Compound; Space group; Case; Method; Remark; Result
bixbyite In2O3; -; In-site Hf neighboring In-site Zn (Hf_In–Zn_In); HSE06; -; "net spin moment (charge +1) 1 μB; net spin moment (charge 0) 0 μB"
RbCaBr3; Pm-3m; -; LDA; -; calculated band gap 3.9 eV
monoclinic TcTl2Br4Cl2; C2/m; -; r2SCAN+rVV10; -; formation energy -1.0 eV/atom
a-O71.43Ta28.57; -; Ta-site Lu (Lu_Ta), mean over sites; HSE06; "this method failed its lab check; a learned potential made the glass"; "transition level above valence band (0/-1) 2.31 eV; transition level below conduction band (0/-1) 2.58 eV; transition level above valence band (-1/-2) 1.45 eV; transition level below conduction band (-1/-2) 3.43 eV; transition level above valence band (0/-2) 1.88 eV; transition level below conduction band (0/-2) 3.00 eV"
Th4Co17Ir3; P-62m; -; r2SCAN; -; bulk modulus 165 GPa
SnSe(010) [Cmcm] covered by face-centered cubic Pt(100); -; -; r2SCAN+rVV10; -; "shortest distance across 2.51 Å; interface dipole 1.76 eV"
tetragonal GaZnAu2Ba; I-4m2; -; r2SCAN; -; "mean Bader charge (Ba) 1.34 e; mean Bader charge (Au) -1.01 e; mean Bader charge (Zn) 0.33 e; mean Bader charge (Ga) 0.34 e"
CsCl-type HoRh(100) covered by GdFeO3-type SrRuO3(101); -; -; r2SCAN+rVV10; -; "work of separation 4.98 J/m²; shortest distance across 2.18 Å; contact potential 0.993 eV"
CaCdZn2S4; Amm2; -; PBEsol; -; "lowest optical phonon at the zone centre (negative if imaginary) 44.68 cm⁻¹; mean electronic relative permittivity 5.674; long-wavelength refractive index (mean over directions) 2.382"
cubic Co4TiSc; F-43m; on the lattice of ScHfCo4; PBEsol+SOC; -; magnetic moment 0.4 μB/atom
orthorhombic Y3NS3; Pnma; at 300 K; r2SCAN; -; "frequency below which heat is carried (50%) 57 cm-1; frequency below which heat is carried (90%) 175 cm-1"
cubic InHfAg2; Fm-3m; -; r2SCAN; -; formation energy 0.0 eV/atom
tetragonal GaRu5V4; P4/mmm; -; r2SCAN; -; "interband ε2 (3 eV) 32; interband ε2 (5 eV) 12"
monoclinic ZrCu2TeSeS; C2/m; -; r2SCAN shifted to the HSE06 gap; -; "refractive index at long wavelengths 3.43; electronic permittivity 11.8; refractive index at 589 nm 3.64; birefringence at long wavelengths 0.536; birefringence at 589 nm 0.919; onset of direct absorption at 1 per μm 0.86 eV"
NiIrPt; P-3m1; -; LDA; -; "shear modulus 133 GPa; Young's modulus 350 GPa"
monoclinic NpCu2Li2S4; C2/m; -; HSE06; -; calculated least direct gap 1.83 eV